Calculated properties

BiNaTeS in R3m by r2SCAN+rVV10 => unit cell volume (hexagonal axes) 332.2 Å³, number of atoms in the cell 12, volume per atom 27.68 Å³
ordered Hg0.25Cd0.75S in P3m1 by Stillinger-Weber (force field) => unit cell volume 199.3 Å³, number of atoms in the cell 8
Ti3SiC2 in P6_3/mmc by PBE => unit cell volume (Z = 2) 145.0 Å³
Al4GaZn4 in I4/mmm by r2SCAN => unit cell volume (18 atoms) 279.0 Å³